DFT results

At the r2SCAN level, Hf7ZrO16 (P1, triclinic) shows a ferroelectric switching barrier (upper bound) of 63.0 meV/atom, a polar double-well depth (upper bound) of 23.7 meV/atom, an ideal polarisation reversal field (upper limit) of 71.5 MV/cm and an energy of the nonpolar reference structure relative to the polar phase of 57.9 meV/atom.